| formula | space group | functional | theoretical density [g/cm3] | atomization energy per atom [eV per atom] |
|---|---|---|---|---|
| K2C2O4 | #14 | r2SCAN+rVV10 | 2.50 | 5.28 |